compound; symmetry; functional; formation energy [eV atom⁻¹]; experiment
RbScF4; P4/mmm, no. 123; r²SCAN; -3.85; -
La2NiI2; P-6m2, no. 187; r²SCAN; -0.96; -
Zr7Rh3; P63mc, no. 186; r²SCAN; -0.53; -
CsNbMo2S6; Amm2, no. 38; r2SCAN+rVV10; -1.21; -
LuIr3B2; P6/mmm, no. 191; SCAN; -0.79; -
Ag2S3; Cmcm, no. 63; r2SCAN+D4; -0.03; -
FrRb2SnF7; P4/mbm, no. 127; r²SCAN; -2.96; -
ZnSeO3; Pnma, no. 62; SevenNet-0 (machine-learned potential); -1.06; ZnSeO3 (β): formation enthalpy = -1.353 eV/atom (298 K, approximate, derived from dissolution enthalpy, acid solution calorimetry)